Computed values

At the LDA level, Fe₅Sn (P3̄m1) shows a unit cell volume (Z = 1) of 71.52 Å³.
According to PBEsol, AgCaGe (P6₃/mmc) has a unit cell volume of 125.7 Å³, a number of atoms in the cell of 6 and a volume per atom of 20.95 Å³.
According to SCAN, AlRu₄Ti₃ (R3̄m) has a unit cell volume (hexagonal axes) of 333.7 Å³ and a number of formula units Z of 3.
At the PBE level, cubic cobalt diselenide (Pa3̄) shows a unit cell volume (Z = 4) of 199.9 Å³.
At the PET-OMat-S (machine-learned potential) level, Fe8Hg (I4/mmm) shows a unit cell volume (Z = 2) of 228.8 Å³.
According to rev-vdW-DF2, PtGe6Se3Te4 (R3m) has a unit cell volume (hexagonal axes) of 1037 Å³, a number of atoms in the cell of 42 and a volume per atom of 24.69 Å³.
According to r2SCAN, CN₂Ti₂Zr (I4mm) has a unit cell volume of 128.9 Å³ and a number of atoms in the cell of 12.
According to HSE06, BaMgSb₂Sr (Cmc2₁) has a unit cell volume of 717.8 Å³, a number of atoms in the cell of 20 and a volume per atom of 35.89 Å³.
According to MACE-MPA-0 (machine-learned potential), AgScSi (P6̄m2) has a unit cell volume of 53.69 Å³, a number of atoms in the cell of 3 and a volume per atom of 17.90 Å³.
At the BLYP level, AgLa₂ (I4/mmm) shows a unit cell volume of 197.8 Å³ and a number of formula units Z of 2.
According to r2SCAN, B₂Be₄Co₃ (P6̄2m) has a unit cell volume of 69.03 Å³ and a number of atoms in the cell of 9.
At the LDA level, Al₃As₅Ga₃N (Pmm2) shows a unit cell volume of 243.5 Å³ and a number of atoms in the cell of 12.